r2SCAN predicts that wurtzite CdS (P63mc) (-2.25% uniaxial strain along [1-100], other dimensions held) has a wavenumber of the lowest-lying optical phonon at the Brillouin zone centre (negative if imaginary) of 38.87 cm⁻¹. PET-OMat-S (machine-learned potential) gives Co₂Ni₂SnGe (Pmc2₁) (remark: without LO-TO splitting) a highest-frequency Γ mode without LO–TO splitting of 272 cm⁻¹. r2SCAN gives CaNbNi₁₀ (Pmmm) a D(EF) of 0.79 per eV per atom. HSE06 gives the Mg_Sn defect in rutile SnO₂ (P4₂/mnm) a zero-phonon line for electron capture in charge state -1 of 1.57 eV, a structural relaxation energy after a defect of charge -1 captures an electron of 1.28 eV, a mean phonon energy of the q → q − 1 electron-capture transition with q = -1 of 50 meV, a lower limit of the Huang-Rhys parameter for electron capture at q = -1 of 25.7 and a classical NMP barrier (e⁻ capture, initial charge state -1) of 0.02 eV.